Calculated properties

formula; space group; case; method; remark; result
SnTeSe₄; C2/m; p-type transport; r²SCAN with spin–orbit coupling; The undoped crystal's own electrons and holes change the coefficient by 10 μV/K or more up to 10¹⁸ per cm³ at 300 K, up to 10¹⁹ at 600 K and up to 10²⁰ at 900 K, and the second set's often at heavier doping and lower temperature too. Those values, of which some even have their sign reversed, hang on the gap, and on giving electrons and holes the same relaxation time. r2SCAN usually makes a gap too narrow. HSE06 gives these bands a gap of 0.47 eV; "thermoelectric power at 900 K and a carrier density of 1e+18 cm⁻³ -35 uV/K; thermoelectric power at 900 K and a carrier density of 1e+19 cm⁻³ 3 uV/K; thermoelectric power at 900 K and a carrier density of 1e+20 cm⁻³ 211 uV/K; thermoelectric power at 900 K and a carrier density of 1e+21 cm⁻³ 128 uV/K"
BaSnV₂O₈; C2/m; conduction-band electrons; r²SCAN with spin–orbit coupling; -; "thermoelectric power at 900 K and a carrier density of 1e+18 cm⁻³ -792 uV/K; thermoelectric power at 900 K and a carrier density of 1e+19 cm⁻³ -593 uV/K; thermoelectric power at 900 K and a carrier density of 1e+20 cm⁻³ -395 uV/K; thermoelectric power at 900 K and a carrier density of 1e+21 cm⁻³ -192 uV/K"
zinc-blende CdTe; -; conduction-band electrons; r²SCAN with spin–orbit coupling; -; "thermoelectric power at 900 K and a carrier density of 1e+18 cm⁻³ -341 uV/K; thermoelectric power at 900 K and a carrier density of 1e+19 cm⁻³ -164 uV/K"
CaTa₂O₆; C2/m; p-type transport; r²SCAN with spin–orbit coupling; -; "thermoelectric power at 900 K and a carrier density of 1e+18 cm⁻³ 840 uV/K; thermoelectric power at 900 K and a carrier density of 1e+19 cm⁻³ 641 uV/K; thermoelectric power at 900 K and a carrier density of 1e+20 cm⁻³ 444 uV/K; thermoelectric power at 900 K and a carrier density of 1e+21 cm⁻³ 252 uV/K"
Ag₂GeTe₃; Cc; p-type transport; r²SCAN with spin–orbit coupling; The undoped crystal's own electrons and holes change the coefficient by 10 μV/K or more up to 10¹⁹ per cm³ at 300 K, up to 10¹⁹ at 600 K and up to 10²⁰ at 900 K, and the second set's often at heavier doping and lower temperature too. Those values, of which some even have their sign reversed, hang on the gap, and on giving electrons and holes the same relaxation time. r2SCAN usually makes a gap too narrow. HSE06 gives these bands a gap of 0.27 eV; "thermoelectric power at 900 K and a carrier density of 1e+18 cm⁻³ -20 uV/K; thermoelectric power at 900 K and a carrier density of 1e+19 cm⁻³ 10 uV/K; thermoelectric power at 900 K and a carrier density of 1e+20 cm⁻³ 169 uV/K; thermoelectric power at 900 K and a carrier density of 1e+21 cm⁻³ 92 uV/K"
ordered Mg₀.₅Hg₀.₅S; P-4m2; conduction-band electrons; HSE06 with spin–orbit coupling; -; "thermoelectric power at 900 K and a carrier density of 1e+18 cm⁻³ -432 uV/K; thermoelectric power at 900 K and a carrier density of 1e+19 cm⁻³ -240 uV/K; thermoelectric power at 900 K and a carrier density of 1e+20 cm⁻³ -89 uV/K"
BiSbF8; P21/m; electrons; r²SCAN with spin–orbit coupling; -; "thermoelectric power at 900 K and a carrier density of 1e+18 cm⁻³ -647 uV/K; thermoelectric power at 900 K and a carrier density of 1e+19 cm⁻³ -449 uV/K; thermoelectric power at 900 K and a carrier density of 1e+20 cm⁻³ -257 uV/K; thermoelectric power at 900 K and a carrier density of 1e+21 cm⁻³ -97 uV/K"
ordered Mg₀.₂Hg₀.₈Se; I-4m2; conduction-band electrons; HSE06 with spin–orbit coupling; -; "thermoelectric power at 900 K and a carrier density of 1e+18 cm⁻³ -175 uV/K; thermoelectric power at 900 K and a carrier density of 1e+19 cm⁻³ -125 uV/K"
BaSe₂O₅; P2₁/c; p-type transport; HSE06 with spin–orbit coupling; The holes are so heavy that they may hop rather than move in bands, which the calculation assumes; "thermoelectric power at 900 K and a carrier density of 1e+18 cm⁻³ 822 uV/K; thermoelectric power at 900 K and a carrier density of 1e+19 cm⁻³ 624 uV/K; thermoelectric power at 900 K and a carrier density of 1e+20 cm⁻³ 425 uV/K; thermoelectric power at 900 K and a carrier density of 1e+21 cm⁻³ 226 uV/K"
Sr2PtTiO6; I4/m; holes; HSE06 with spin–orbit coupling; -; "thermoelectric power at 900 K and a carrier density of 1e+18 cm⁻³ 821 uV/K; thermoelectric power at 900 K and a carrier density of 1e+19 cm⁻³ 623 uV/K; thermoelectric power at 900 K and a carrier density of 1e+20 cm⁻³ 424 uV/K; thermoelectric power at 900 K and a carrier density of 1e+21 cm⁻³ 227 uV/K"
Ag₂Ga₂GeO₆; C2/m; conduction-band electrons; HSE06 with spin–orbit coupling; -; "thermoelectric power at 900 K and a carrier density of 1e+18 cm⁻³ -523 uV/K; thermoelectric power at 900 K and a carrier density of 1e+19 cm⁻³ -326 uV/K; thermoelectric power at 900 K and a carrier density of 1e+20 cm⁻³ -147 uV/K"
CaV₂O₂F₈; C2/m; p-type transport; HSE06 with spin–orbit coupling; -; "thermoelectric power at 900 K and a carrier density of 1e+18 cm⁻³ 852 uV/K; thermoelectric power at 900 K and a carrier density of 1e+19 cm⁻³ 654 uV/K; thermoelectric power at 900 K and a carrier density of 1e+20 cm⁻³ 456 uV/K; thermoelectric power at 900 K and a carrier density of 1e+21 cm⁻³ 258 uV/K"
HgSnS; Cmcm; conduction-band electrons; r²SCAN with spin–orbit coupling; The undoped crystal's own electrons and holes change the coefficient by 10 μV/K or more up to 10²⁰ per cm³ at 300 K, up to 10²¹ at 600 K and up to 10²¹ at 900 K, and the second set's often at heavier doping and lower temperature too. Those values hang on the overlap, and on giving electrons and holes the same relaxation time. r2SCAN can close a real gap. HSE06 gives these bands no gap; "thermoelectric power at 900 K and a carrier density of 1e+18 cm⁻³ -12 uV/K; thermoelectric power at 900 K and a carrier density of 1e+19 cm⁻³ -13 uV/K; thermoelectric power at 900 K and a carrier density of 1e+20 cm⁻³ -22 uV/K; thermoelectric power at 900 K and a carrier density of 1e+21 cm⁻³ -38 uV/K"
Sr6ScGa(BO3)6; R-3; electrons; r²SCAN with spin–orbit coupling; The electrons are so heavy that they may hop rather than move in bands, which the calculation assumes; "thermoelectric power at 900 K and a carrier density of 1e+18 cm⁻³ -837 uV/K; thermoelectric power at 900 K and a carrier density of 1e+19 cm⁻³ -640 uV/K; thermoelectric power at 900 K and a carrier density of 1e+20 cm⁻³ -442 uV/K; thermoelectric power at 900 K and a carrier density of 1e+21 cm⁻³ -242 uV/K"
BiInO₃; Pcca; p-type transport; r²SCAN with spin–orbit coupling; -; "thermoelectric power at 900 K and a carrier density of 1e+18 cm⁻³ 812 uV/K; thermoelectric power at 900 K and a carrier density of 1e+19 cm⁻³ 613 uV/K; thermoelectric power at 900 K and a carrier density of 1e+20 cm⁻³ 415 uV/K; thermoelectric power at 900 K and a carrier density of 1e+21 cm⁻³ 217 uV/K"
AgHfF₅; Immm; conduction-band electrons; r²SCAN with spin–orbit coupling; -; "thermoelectric power at 900 K and a carrier density of 1e+18 cm⁻³ -580 uV/K; thermoelectric power at 900 K and a carrier density of 1e+19 cm⁻³ -383 uV/K; thermoelectric power at 900 K and a carrier density of 1e+20 cm⁻³ -195 uV/K; thermoelectric power at 900 K and a carrier density of 1e+21 cm⁻³ -59 uV/K"